Crystal  Symmetry  System  Functional  Remark  Result
AlB2-type ZrB2  P6/mmm  +4.5% shear strain between [11-20] and [1-100]  SOGGA  -  lowest zone-center optical phonon frequency (negative if imaginary) 450.1 1/cm
Rh3Se8 on Ga2AsP(001)  -  -  r2SCAN  -  areal energy density of the interface 0.39 J/m2
Pt8Sn  I4/mmm, No. 139  -  r2SCAN  -  mean atoms-in-molecules (AIM) charge on Pt -0.17 e; mean atoms-in-molecules (AIM) charge on Sn 1.33 e
Pb2B2O5  P1, No. 1  missing O atom, Wyckoff site 1a, x = 0.9, y = 0.43, z = 0.41  r²SCAN with HSE06 band edges  further charges may be stable  (0/2+) CTL above the VBM 2.45 eV; (0/2+) CTL below the CBM 1.31 eV; (-/0) CTL above the VBM 3.31 eV; (-/0) CTL below the CBM 0.45 eV; (2-/-) CTL above the VBM 3.32 eV; (2-/-) CTL below the CBM 0.45 eV